Calculated properties

- MoO<sub>3</sub> (Pna2<sub>1</sub>, No. 33), valence-band holes: HSE06+SOC Seebeck coefficient at 300 K (doping 1e+18 per cm³) 770 μV/K, Seebeck coefficient at 300 K (doping 1e+19 per cm³) 572 μV/K, Seebeck coefficient at 300 K (doping 1e+20 per cm³) 377 μV/K, Seebeck coefficient at 300 K (doping 1e+21 per cm³) 196 μV/K
- Pt<sub>2</sub>GeBi<sub>3</sub> (Pm, No. 6): r2SCAN+rVV10 interband ε2 (3 eV) 17, interband ε2 (5 eV) 7.2